Co6Ir6MoNb3 (space group Imm2) | PBEsol | volume of the conventional unit cell (32 atoms) 422.5 Å³ | volume per atom 13.20 Å³
InCdPbBr5 (space group C2/c) | r2SCAN+rVV10 | unit cell volume 1146 Å³ | number of atoms in the cell 32
In2AgCuNi2 (space group Amm2) | r2SCAN | cell volume 207.9 Å³ | number of formula units Z 2
Ti3C2 (space group R3m) | PBE | volume of the conventional unit cell (hexagonal axes) 182.6 Å³ | number of atoms in the cell 15 | volume per atom 12.18 Å³
BaPdBr6 (space group R-3) | rev-vdW-DF2 | cell volume V (hexagonal axes) 692.9 Å³ | number of formula units Z 3
Ga2PSb (space group R3m) | revPBE0+SOC | volume of the unit cell (hexagonal axes) 594.5 Å³ | number of formula units Z 6
cotunnite-type SrH2 (space group Pnma) | PET-OMat-S (machine-learned potential) | volume of the conventional unit cell 179.4 Å³ | number of formula units Z 4 | volume per atom 14.95 Å³
NiTiHf2 (space group P4/mmm) | r2SCAN+rVV10 | unit-cell volume (Z = 1) 69.63 Å³
NiTi2ZrSi4 (space group Pm) | PBEsol | unit-cell volume (8 atoms) 120.5 Å³ | volume per atom 15.06 Å³
SnCu2S2Te (space group Imm2) | r2SCAN | cell volume V 271.8 Å³ | number of atoms in the cell 12
AlWTa (space group P-6m2) | PET-OMat-S (machine-learned potential) | unit-cell volume 51.00 Å³ | number of formula units Z 1 | volume per atom 17.00 Å³
MoSc3N4 (space group I-43m) | r2SCAN | unit cell volume 696.3 Å³ | number of formula units Z 8
ordered Sr0.5Ca0.5Pt2Sb2 (space group P4mm) | PBEsol | cell volume 226.5 Å³ | number of atoms in the cell 10 | volume per atom 22.65 Å³
Zn3CdO4 (space group Amm2) | PBE | unit cell volume 215.8 Å³ | number of formula units Z 2 | volume per atom 13.48 Å³
L11 CuPt | PET-OMat-S (machine-learned potential) | cell volume V (hexagonal axes) 83.52 Å³ | number of formula units Z 3
Ni3La4O10 (space group I4/mmm) | PET-OMat-S (machine-learned potential) | unit-cell volume 420.5 Å³ | number of atoms in the cell 34